Formula  Space group  Case  Theory  Remark  Result
perovskite LaScO<sub>3</sub>  -  -  r2SCAN meta-GGA  -  frequency of the highest phonon mode 669 1/cm; average phonon wavenumber 311 1/cm; T<sub>D</sub> derived from the average phonon frequency 597 K; largest phonon band gap 72 1/cm; zero-point energy 57.9 meV per atom; specific isochoric heat capacity c<sub>v</sub> at T = 298 K 0.436 J/g·K
Ti7Sn3O20  Cmmm  -  r2SCAN meta-GGA  -  hull distance 37 meV per atom; crystal binding energy relative to isolated atoms 6.16 eV per atom; ρ 5.13 g/cc; spin-orbit-corrected formation energy per atom -2.850 eV per atom
Fe<sub>3</sub>NiIr<sub>4</sub>  No. 139  -  r2SCAN meta-GGA  -  3d orbital population per Fe atom (occupied states) 6.5; occupied Fe 3d band center relative to the Fermi level -3.73 eV; 3d orbital population per Ni atom (occupied states) 8.7; occupied Ni 3d band center relative to the Fermi level -2.38 eV; 5d orbital population per Ir atom (occupied states) 8.1; occupied Ir 5d band center relative to the Fermi level -3.36 eV
L12 CrPt<sub>3</sub>  No. 221  single hafnium impurity atom  r2SCAN meta-GGA  it replaces Cr; with a chemical potential of -1.19 eV for the replaced atom  solution energy E<sub>sol</sub> (elemental solute reference) -4.28 eV